DFT results

With DFT-r2SCAN, we obtain for Sc2MgSn2 (P4/mbm, tetragonal) an energy above hull of 49 meV/atom, a cohesive energy of 3.81 eV/atom, a states at Fermi level of 0.37 per eV per atom, an unenhanced Sommerfeld coefficient of 4.35 mJ/(mol K²), a density of 5.01 g/cm³ and a formation energy with spin-orbit coupling of -0.552 eV/atom.